Calculated properties

According to rev-vdW-DF2, HfTiNbSe6 [R3] has a formation energy from the elements of -1.13 eV/atom.

At the DFT (r2SCAN) level, the C_N-C_N complex in beta-trisilicon tetranitride [P63/m] shows a metastable acceptor ionization energy (0/1-) of 3.07 eV and a metastable (1-/2-) thermodynamic transition level above the valence band edge of 2.29 eV.

At the r2SCAN+rVV10 and r2SCAN level, ZnBeTe2 [I-42d] shows a second-order elastic constant C11 of 87.6 GPa, a second-order elastic constant C12 of 42.0 GPa, a second-order elastic constant C13 of 41.5 GPa, a second-order elastic constant C33 of 84.8 GPa, a second-order elastic constant C44 of 42.3 GPa and a second-order elastic constant C66 of 42.8 GPa.

At the DFT (r2SCAN) level, Ti5B6 [Cmmm] shows an average self-force constant of Ti of 255 N/m and an average self-force constant of B of 242 N/m.

According to r2SCAN+U, CoGaTeO6 [P42nm] (T = 300 K) has a frequency ω at which the normalized cumulative κL reaches 50% of 98 1/cm and a frequency ω at which the normalized cumulative κL reaches 90% of 206 1/cm.

According to DFT (r2SCAN), MgIr5Zn6 [Immm] has an optical absorption per unit volume of a small spherical particle in water between 400 and 700 nm of 18 μm²/μm³ and an optical absorption per unit volume of a small spherical particle in water between 700 and 1350 nm of 4.9 μm²/μm³.

According to DFT (r2SCAN), Co2PdTe4 [Fd-3m] has a number of electrons in occupied 5p states per Te atom of 4.2 and a barycentre of the filled part of the Te 5p band referenced to the Fermi energy of -3.62 eV.

According to DFT (r2SCAN), ScMoMn [Imma] has a partial DOS of Sc 3d states at EF per eV and Sc atom of 0.64, a partial DOS of Mo 4d states at EF per eV and Mo atom of 0.60 and a partial DOS of Mn 3d states at EF per eV and Mn atom of 0.58.

At the DFT (r2SCAN) level, CoNi6Zn [P4/mmm] shows a number of electrons in occupied 3d states per Co atom of 7.7, a barycentre of the filled part of the Co 3d band referenced to the Fermi energy of -3.07 eV, a number of electrons in occupied 3d states per Ni atom of 8.8, a barycentre of the filled part of the Ni 3d band referenced to the Fermi energy of -2.22 eV, a number of electrons in occupied 3d states per Zn atom of 10 and a barycentre of the filled part of the Zn 3d band referenced to the Fermi energy of -7.39 eV.

At the r2SCAN+rVV10 level, the (0001) surface of In3Se4 [R-3m] shows a vacuum work function of 5.17 eV.

According to RPA@PBEsol, TiFeNiZn [F-43m] (remark: doubtful: it includes the strain energy of another functional's geometry) has a formation energy from the elements of -0.25 eV/atom.

At the DFT (PBEsol) level, Cd3Hg2STe4 [Imm2] shows a lowest zone-centre optic mode frequency (negative when imaginary) of 19.19 1/cm, a κl,avg (300 K) of 1.346 W/mK and a directionally averaged lattice thermal conductivity at 300 K without isotope scattering of 1.354 W/mK.

According to DFT (r2SCAN), DyCuPb [P63/mmc] has a real dielectric function ε1(633 nm) of -4.2 and an Im(ε) at 633 nm of 17.

At the r2SCAN+U level, Mn3Al2Si3O12 [Ia-3d] shows a G of 95 GPa and a Young modulus of 242 GPa. As measured, Mn3Al2Si3O12 (Ia-3d) has a shear modulus of 96.3 GPa (spessartite, garnet, single crystal, 298 K, 95 mol% spessartite).

According to DFT (r2SCAN), Ca2HfTaN4 [P2/m] has a number of electrons in occupied 5d states per Hf atom of 2.1, a barycentre of the filled part of the Hf 5d band referenced to the Fermi energy of -4.82 eV, a number of electrons in occupied 5d states per Ta atom of 2.9, a barycentre of the filled part of the Ta 5d band referenced to the Fermi energy of -4.92 eV, a number of electrons in occupied 2p states per N atom of 4.4 and a barycentre of the filled part of the N 2p band referenced to the Fermi energy of -4.43 eV.

According to r2SCAN with HSE06 band edges, amorphous HfO2 with an AlCo overlayer (remark: a learned potential made the glass; doubtful) has an EF − Ev at the interface of 4.121 eV.